According to r2SCAN meta-GGA, KTl2TmF6 [P2_1/c] has a m*_DOS (electrons) of 0.91 m₀, an effective density of states for electrons at room temperature of 2.2e+19 per cm³ and a CB1–CB2 separation of 0.00 eV.